Simulation summary

r2SCAN run on ScHf (space group P-6m2) finished: square root of the Fermi-surface average of v_F² = 3.09 10⁵ m/s, plasma energy along the a direction = 3.44 eV, ωp,b = 3.44 eV, c-axis plasma frequency = 3.50 eV
r2SCAN run on AlTa₄HfGe₂ (space group I4/mcm, No. 140) finished: square root of the Fermi-surface average of v_F² = 3.65 10⁵ m/s, plasma energy along the a direction = 3.03 eV, ωp,b = 3.03 eV, c-axis plasma frequency = 2.79 eV